First-principles data

r²SCAN gives Li migration by the interstitial mechanism in BN (zinc-blende, charge +1) (remark: this method missed its lab check) a migration barrier (in all three dimensions) of 1.78 eV.
HSE predicts that Si migration by the interstitial mechanism in GaN in P63mc (wurtzite, charge +4) (remark: In r2SCAN another form that isn't compact lies up to 0.1 eV below the one that the barrier counts from) has a migration barrier (within the (0 0 1) plane) of 1.89 eV.
r²SCAN predicts that the rhenium–vacancy pair moving on the nickel sublattice in Ni has a migration barrier (in all three dimensions) of 1.75 eV, a top of the highest hop in which the guest moves of 1.75 eV, an activation energy of diffusion of 3.16 eV, a vacancy formation energy of 1.52 eV and a solute-vacancy binding energy (positive if they attract) of 0.11 eV.
r2SCAN on a learned potential's paths gives V$_{O}$ migration in BaO$_4$Y$_2$ in Pnma, no. 62 (ion charge: -2, path: the easiest) a migration barrier of 0.53 eV.